Simulation summary

compound	symmetry	functional	result
PdCu5	Amm2, orthorhombic	DFT (r2SCAN)	interband ε2 at 3 eV 8.6; interband ε2 at 5 eV 5.7
Ca2NiAs2	C2/m, monoclinic	DFT (r2SCAN)	interband ε2 at 0.5 eV 13; interband ε2 at 0.75 eV 9.5; interband ε2 at 1 eV 5.9; interband ε2 at 1.25 eV 6.6; interband ε2 at 1.5 eV 11; interband ε2 at 2 eV 12
La4Y3In4	Immm	DFT (r2SCAN)	interband ε2 at 0.5 eV 58; interband ε2 at 0.75 eV 38; interband ε2 at 1 eV 31; interband ε2 at 1.25 eV 30; interband ε2 at 1.5 eV 26; interband ε2 at 2 eV 20
ZrZn2In	P4/mmm	DFT (r2SCAN)	interband ε2 at 3 eV 16; interband ε2 at 5 eV 13
LaRh4In	F-43m, cubic	DFT (r2SCAN)	interband ε2 at 3 eV 11; interband ε2 at 5 eV 10
Ba4Au	Pm-3m, cubic	DFT (r2SCAN)	interband ε2 at 0.5 eV 54; interband ε2 at 0.75 eV 25; interband ε2 at 1 eV 23; interband ε2 at 1.25 eV 23; interband ε2 at 1.5 eV 15; interband ε2 at 2 eV 6.9
Mg4NbPd5	P4/mmm, tetragonal	DFT (r2SCAN)	interband ε2 at 3 eV 8.7; interband ε2 at 5 eV 6.4
Ba2ZnGe2	C2/m, monoclinic	DFT (r2SCAN)	interband ε2 at 0.5 eV 17; interband ε2 at 0.75 eV 20; interband ε2 at 1 eV 15; interband ε2 at 1.25 eV 14; interband ε2 at 1.5 eV 13; interband ε2 at 2 eV 14
Rh5AgZn6	Immm, orthorhombic	DFT (r2SCAN)	interband ε2 at 3 eV 9.8; interband ε2 at 5 eV 7.3
MgMo4Ir5	P4/mmm, tetragonal	DFT (r2SCAN)	interband ε2 at 3 eV 25; interband ε2 at 5 eV 13
Ba5LaS6	C2/m, monoclinic	r²SCAN+rVV10	interband ε2 at 0.5 eV 1.4; interband ε2 at 0.75 eV 0.34; interband ε2 at 1 eV 0.15; interband ε2 at 1.25 eV 0.15; interband ε2 at 1.5 eV 0.41; interband ε2 at 2 eV 0.12
Ca2AgGa6Sn	P-4m2	DFT (r2SCAN)	interband ε2 at 3 eV 19; interband ε2 at 5 eV 5.7
RhPt5B3	C2/m, monoclinic	DFT (r2SCAN)	interband ε2 at 0.5 eV 16; interband ε2 at 0.75 eV 14; interband ε2 at 1 eV 23; interband ε2 at 1.25 eV 27; interband ε2 at 1.5 eV 23; interband ε2 at 2 eV 14
CaNi2Al4	Pnma	DFT (r2SCAN)	interband ε2 at 3 eV 14; interband ε2 at 5 eV 7.2
Ac2Pt3GaSi4	P-4m2	DFT (r2SCAN)	interband ε2 at 0.5 eV 75; interband ε2 at 0.75 eV 31; interband ε2 at 1 eV 19; interband ε2 at 1.25 eV 20; interband ε2 at 1.5 eV 18; interband ε2 at 2 eV 15
CaAgZnGa2	I-4m2, tetragonal	DFT (r2SCAN)	interband ε2 at 0.5 eV 38; interband ε2 at 0.75 eV 22; interband ε2 at 1 eV 17; interband ε2 at 1.25 eV 13; interband ε2 at 1.5 eV 11; interband ε2 at 2 eV 12
NbVGe4	C2/m, monoclinic	DFT (r2SCAN)	interband ε2 at 0.5 eV 24; interband ε2 at 0.75 eV 25; interband ε2 at 1 eV 26; interband ε2 at 1.25 eV 29; interband ε2 at 1.5 eV 32; interband ε2 at 2 eV 24
BaAu4In	C2/m, monoclinic	DFT (r2SCAN)	interband ε2 at 0.5 eV 79; interband ε2 at 0.75 eV 51; interband ε2 at 1 eV 41; interband ε2 at 1.25 eV 34; interband ε2 at 1.5 eV 29; interband ε2 at 2 eV 14
Au2CuGa	Amm2, orthorhombic	DFT (r2SCAN)	interband ε2 at 3 eV 11; interband ε2 at 5 eV 5.2
Cs2CrCl4 (dicesium chromium tetrachloride)	I4/mmm, tetragonal	r²SCAN+U+rVV10	interband ε2 at 0.5 eV 0.01; interband ε2 at 0.75 eV 1.0; interband ε2 at 1 eV 1.3; interband ε2 at 1.25 eV 1.5; interband ε2 at 1.5 eV 0.95; interband ε2 at 2 eV 0.03
Pd2Tl	Pnma, orthorhombic	DFT (r2SCAN)	interband ε2 at 3 eV 9.7; interband ε2 at 5 eV 6.7
LaHfNi2Al4	Amm2, orthorhombic	DFT (r2SCAN)	interband ε2 at 0.5 eV 38; interband ε2 at 0.75 eV 33; interband ε2 at 1 eV 33; interband ε2 at 1.25 eV 35; interband ε2 at 1.5 eV 30; interband ε2 at 2 eV 23
Y2NiRhGa4	Amm2, orthorhombic	DFT (r2SCAN)	interband ε2 at 0.5 eV 71; interband ε2 at 0.75 eV 31; interband ε2 at 1 eV 24; interband ε2 at 1.25 eV 21; interband ε2 at 1.5 eV 22; interband ε2 at 2 eV 21
Ni3CuGe2	Imma	DFT (r2SCAN)	interband ε2 at 3 eV 9.1; interband ε2 at 5 eV 12